Ta₆Mo₃Ir (space group P2₁/m) was studied in DFT (r2SCAN), where its energy above the convex hull equals 47 meV per atom, its atomization energy per atom equals 7.47 eV/atom, its density of states at the Fermi level equals 0.51 per eV per atom, its band value of the electronic specific heat coefficient equals 12.0 mJ/(mol K²), its ρ equals 15.53 g/cm³ and its DFT+SOC formation energy equals -0.302 eV/atom.